- KNaThF6 (space group P-3): r2SCAN square root of the c-axis mean-square displacement (MSD) of F at 298 K 0.121 Å, root mean square atomic displacement (F, ⊥ c, 298 K) 0.119 Å
- Ca5Si2N6 (space group C2/m): r2SCAN shifted to the HSE06 gap n(0) 2.12, high-frequency dielectric constant ε∞ 4.49, n at 589 nm 2.19, long-wavelength birefringence 0.041, optical birefringence at 589 nm 0.061, Abbe value 22
- orthorhombic samarium chromite: r2SCAN+U me* (DOS) 4.1 m₀, effective conduction band density of states (300 K) 2.1e+20 cm⁻³, energy offset of the next same-spin conduction band 0.00 eV, hole effective mass mh* 3.8 m₀, density-of-states mass md* for holes 7.1 m₀, NV (300 K) 4.7e+20 cm⁻³
- CuHgSCl (space group Pmma): r2SCAN and r2SCAN+rVV10 (remark: has imaginary modes) high-frequency dielectric constant ε∞ 6.02, refractive index n 2.45, birefringence magnitude 0.301, R (below Eg) 0.177, electronic polarizability αe 13.2 Å³ per formula unit, highest polar LO phonon frequency 361 cm-1
- MgCdS2 (space group I-42d): r2SCAN (remark: signs depend on the cell's orientation) nonlinear optical coefficient d14 6.65 pm/V
- niobium oxide dibromide (NbOBr2) (space group C2), at a temperature of 300 K: r2SCAN+rVV10 percentage ratio of third-order to harmonic forces under classical thermal sampling 18, four-phonon percentage of the total scattering rate of heat-carrying phonons 13, percentage contribution of tunneling to thermal conductivity 3
- Y6P2SeS3 (space group C2/m): r2SCAN Y–P nearest-neighbor distance 2.74 Å, Y–S nearest-neighbor distance 2.74 Å, Y–Se nearest-neighbor distance 2.88 Å
- C15 HfCo2(100) (space group Fd-3m), terminated by a half-occupied layer of Hf over 2 Co: r2SCAN Hf surface-atom displacement along the outward normal, referenced to the slab center -0.31 Å